[r2SCAN+rVV10] cubic PaS3 (space group Pm-3m): magnetic moment per atom = 0.00 μB/atom
[r2SCAN] tetragonal YFeS2 (space group I4122): magnetic moment per atom = 0.00 μB/atom
[optB88-vdW] orthorhombic TlHgS2 (space group I222): magnetic moment per atom = 0.00 μB/atom
[r2SCAN] PbIn2S4 (space group Pnma): magnetic moment per atom = 0.00 μB/atom
[r2SCAN] triclinic LaRe3CoB4 (space group P-1): magnetic moment per atom = 0.00 μB/atom
[HSE06+D3] monoclinic MgSiO2(OH)2 (space group Pm): magnetic moment per atom = 0.00 μB/atom
[r2SCAN] cubic Ba2PbNbO6 (space group Fm-3m): magnetic moment per atom = 0.00 μB/atom
[r2SCAN] SrGa4 (space group I4/mmm): magnetic moment per atom = 0.00 μB/atom
[r2SCAN+rVV10] Cs2PdI2Cl4 (space group I4/mmm): magnetic moment per atom = 0.00 μB/atom
[r2SCAN] tetragonal LuV2Si2C (space group P4/mmm) (remark: the magnetic order is undecided): magnetic moment per atom = 0.00 μB/atom
[PBE] HfCrB4 (space group Cmmm): magnetic moment per atom = 0.00 μB/atom
[r2SCAN] orthorhombic Sr4Fe4O11 (space group Pmmm) (remark: the magnetic order is undecided): magnetic moment per atom = 0.39 μB/atom